Task: estimate the r²SCAN+rVV10 result for a random mixed crystal of CdxAg1−xS (x = 0.938) (space group P63mc, #186).
Answer: average magnitude of the local Ag spin moment (atomic spheres) 0.13 μ_B

Q: What does DFT (r2SCAN) give for a random mixed crystal of Co2Fe0.25Ti0.75Ga (space group Fm-3m, #225)?
A: The average magnitude of the local Co spin moment (atomic spheres) is 0.95 μ_B, the average magnitude of the local Ti spin moment (atomic spheres) is 0.34 μ_B and the average magnitude of the local Fe spin moment (atomic spheres) is 2.98 μ_B.

Q: What does DFT (r2SCAN) give for a random mixed crystal of SrxNi1−xO (x = 0.969) (space group Fm-3m, #225)?
A: The average magnitude of the local Ni spin moment (atomic spheres) is 1.52 μ_B.

Task: estimate the DFT (r2SCAN) result for a random mixed crystal of Ca4Ir0.5Pt0.5O6 (space group R-3c, #167).
Answer: average magnitude of the local Ir spin moment (atomic spheres) 0.46 μ_B

Task: estimate the r²SCAN+U result for a random mixed crystal of (VxGa1−x)2O3 (x = 0.25) (space group R-3c, #167).
Answer: average magnitude of the local V spin moment (atomic spheres) 1.51 μ_B